[r²SCAN+rVV10] monoclinic TlAuPaTe3 (No. 11): unit-cell volume = 393.7 Å³, number of atoms in the cell = 12
[WC] hcp Ru (P63/mmc): conventional cell volume (2 atoms) = 26.81 Å³
[PBEsol] ZrRh6Ga (P4/mmm): unit cell volume (Z = 1) = 114.4 Å³
[r²SCAN+U+rVV10] tetragonal Rb2NiMnCl6 (No. 123): unit cell volume = 239.5 Å³, number of atoms in the cell = 10, volume per atom = 23.95 Å³
[PBEsol] Ag2In2IClBr2 (P4mm): volume of the conventional unit cell (8 atoms) = 264.8 Å³
[r²SCAN+D3(BJ)] tetragonal RuBi4Br2 (No. 87) (remark: doubtful: the cell's symmetry or starting geometry may have kept it from a lower structure): unit cell volume = 880.6 Å³, number of formula units Z = 4
[r²SCAN+U+rVV10] rhombohedral Cs3Mo2Cl9 (No. 160): volume of the conventional unit cell (hexagonal axes) = 1221 Å³, number of atoms in the cell = 42
[SevenNet-l3i5 (machine-learned potential)] orthorhombic Ti3MoCN3 (No. 25): unit-cell volume = 79.64 Å³, number of atoms in the cell = 8, volume per atom = 9.955 Å³
[BEEF-vdW] hexagonal YTlSeTe (No. 187): unit cell volume = 265.2 Å³, number of atoms in the cell = 8, volume per atom = 33.15 Å³
[PBEsol] Sc4Sb2PS (Cmmm): unit cell volume = 340.8 Å³, number of atoms in the cell = 16
[SG4] orthorhombic Ca3CdO4 (No. 65): cell volume V = 215.3 Å³, number of atoms in the cell = 16
[PET-OMat-S (machine-learned potential)] hexagonal Co2In (No. 194): unit cell volume (Z = 2) = 84.81 Å³
[r2SCAN] tetragonal Mg2MoO5 (No. 139): volume of the unit cell = 465.3 Å³, number of formula units Z = 4
[MS2] hexagonal Li3As (lithium arsenide) (No. 194): cell volume V (Z = 2) = 126.3 Å³
[r²SCAN+U] tetragonal NiNb2O6 (nickel niobate) (No. 136): unit-cell volume (18 atoms) = 203.8 Å³, volume per atom = 11.32 Å³
[r2SCAN] Zr2V2S7Se (Cm): cell volume = 512.9 Å³, number of atoms in the cell = 24
[r2SCAN] trigonal CaLaSiI3 (No. 156): cell volume V = 439.8 Å³, number of atoms in the cell = 12, volume per atom = 36.65 Å³
[r2SCAN] monoclinic Sr4ThRu3O12 (No. 14): cell volume V = 537.6 Å³, number of formula units Z = 2, volume per atom = 13.44 Å³
[r2SCAN] Pt10InPb (Pmmm): conventional cell volume = 194.5 Å³, number of atoms in the cell = 12
[PET-OMat-S (machine-learned potential)] orthorhombic KScZr2O6 (No. 38): volume of the conventional unit cell = 288.3 Å³, number of atoms in the cell = 20
[LDA] Sr3Ga2Se6 (I4/mmm): volume of the unit cell = 572.5 Å³, number of atoms in the cell = 22
[PBEsol] CsKBi2O5 (P1) (remark: doubtful): volume of the unit cell = 203.0 Å³, number of atoms in the cell = 9, volume per atom = 22.56 Å³
[PBEsol] orthorhombic GaVS4 (No. 65): unit cell volume (12 atoms) = 221.6 Å³
[r2SCAN] NbIr2Cu (I4/mmm): unit cell volume (8 atoms) = 115.7 Å³